First-principles data

formula, space group, expt., method, result
ThBaN2, P6_3/mmc, -, DFT (r2SCAN), ΔE_hull 0.0 meV atom⁻¹; cohesive energy of the solid 5.81 eV atom⁻¹; density 8.40 g cm⁻³; formation enthalpy with spin-orbit coupling -1.428 eV atom⁻¹
RbFeH2P2O6, P6_3mc, -, r²SCAN+U, electron effective mass m* 6.90 m₀
Na3CrCl6, P-31c, formation enthalpy = -415.7 kcal/mol, r²SCAN+U, ΔEf -1.8 eV atom⁻¹
Sn4Ag2Sr3, C2/m, -, DFT (r2SCAN), average net Bader charge per Sr atom 1.42 e; average net Bader charge per Ag atom -0.67 e; average net Bader charge per Sn atom -0.73 e